Ba3SSe2 (space group P-3m1)
functional: HSE
unit-cell volume (6 atoms): 211.1 Å³

ThUSi (space group P4/nmm)
functional: r²SCAN
unit-cell volume: 145.6 Å³
number of atoms in the cell: 6
volume per atom: 24.27 Å³

rock-salt GeC (space group Fm-3m)
functional: GFN1-xTB (tight binding)
unit-cell volume (8 atoms): 85.00 Å³

Mn3AlC (space group Pm-3m)
functional: MACE-MPA-0 (machine-learned potential)
unit-cell volume (Z = 1): 56.47 Å³
volume per atom: 11.29 Å³

MgCN2 (space group I-42d)
functional: r²SCAN
unit-cell volume: 121.9 Å³
number of formula units Z: 4

Ga3As2Bi (space group I-4m2)
functional: MACE-MPA-0 (machine-learned potential)
unit-cell volume (12 atoms): 319.4 Å³

LaIO5 (space group C2/c)
functional: r²SCAN
unit-cell volume: 428.4 Å³
number of formula units Z: 4
volume per atom: 15.30 Å³

AgCdGaTe3 (space group Cc)
functional: r²SCAN
unit-cell volume (24 atoms): 773.0 Å³

Na2LiN9 (space group C2/m)
functional: PET-OMat-S (machine-learned potential)
unit-cell volume: 329.9 Å³
number of formula units Z: 2
volume per atom: 13.75 Å³

ScBiO4 (space group Cmmm)
functional: MACE-MPA-0 (machine-learned potential)
unit-cell volume: 161.6 Å³
number of atoms in the cell: 12

LaAu2 (space group Cmmm)
functional: BEEF-vdW
unit-cell volume: 151.0 Å³
number of formula units Z: 2
volume per atom: 25.16 Å³

Mg2ZrI6 (space group P21/m)
functional: r2SCAN+rVV10
unit-cell volume (18 atoms): 603.4 Å³

Zr6SeS3 (space group Amm2)
functional: GGA-PBEsol
unit-cell volume: 384.3 Å³
number of formula units Z: 2

diamond-cubic Ge (space group Fd-3m)
functional: PW91
unit-cell volume: 191.0 Å³
number of atoms in the cell: 8

Cu2Al2Se3S (space group C2)
functional: HSE
unit-cell volume: 337.1 Å³
number of formula units Z: 2

ordered Ba0.5Sr0.5Co2O3 (space group C2/m)
functional: r2SCAN+rVV10
unit-cell volume (24 atoms): 329.2 Å³

Cd3ZnSe4 (space group P-43m)
functional: GGA-PBEsol
unit-cell volume: 212.6 Å³
number of formula units Z: 1

chalcopyrite CdGeAs2 (space group I-42d)
functional: r²SCAN
unit-cell volume: 404.9 Å³
number of atoms in the cell: 16

Mg4Se3O (space group P-43m)
functional: MACE-MPA-0 (machine-learned potential)
unit-cell volume (8 atoms): 178.8 Å³

CaCuGe2 (space group Cmcm)
functional: r²SCAN
unit-cell volume (Z = 4): 304.8 Å³

Mn2Fe3 (space group Fmmm)
functional: MACE-MPA-0 (machine-learned potential)
unit-cell volume (Z = 4): 223.7 Å³

RbAlTe2 (space group C2/c)
functional: r2SCAN+rVV10
unit-cell volume (16 atoms): 601.6 Å³

Al3PAs2 (space group P-3m1)
functional: r²SCAN
unit-cell volume (6 atoms): 104.7 Å³

Mo4Te3 (space group R-3m)
functional: LDA
unit-cell volume (hexagonal axes): 404.3 Å³
number of formula units Z: 3

Cd6S3Se2Te (space group R3m)
functional: r²SCAN
unit-cell volume (hexagonal axes, Z = 3): 1010 Å³

Ca2BiO2(AsO4) (space group Cmc21)
functional: r2SCAN+rVV10
unit-cell volume (40 atoms): 577.6 Å³
volume per atom: 14.44 Å³

Zr3TiN4 (space group Pmm2)
functional: r²SCAN
unit-cell volume: 91.65 Å³
number of formula units Z: 1

delta-YH2
functional: optB88-vdW
unit-cell volume (Z = 4): 138.1 Å³

TaNiB2 (space group Cmcm)
functional: GGA-PBEsol
unit-cell volume (Z = 4): 149.3 Å³

SiGe3 (space group R3m)
functional: GFN1-xTB (tight binding)
unit-cell volume (hexagonal axes): 569.4 Å³
number of formula units Z: 6

HfTaCu (space group P4/nmm)
functional: PET-MAD-S 1.6 (machine-learned potential)
unit-cell volume: 102.6 Å³
number of atoms in the cell: 6

WFe2CoP2 (space group Pmn21)
functional: revTPSS
unit-cell volume (Z = 2): 133.9 Å³